Calculated properties

With Boltzmann equation in PET-MAD, on a structure that the potential relaxed and DFT didn't, we obtain for BaIn4P4 (P-3m1) (temperature: 300) an off-diagonal fraction κOD/κL at room temperature (phonon Boltzmann transport, MLFF) of 1 %, a relative weight of the four-phonon channel in the scattering of phonons that carry heat, from MLIP-based Boltzmann transport at room temperature of 10 % and a MLIP-BTE mean free path Λ50 at 50% thermal conductivity accumulation at room temperature of 85.9 nm.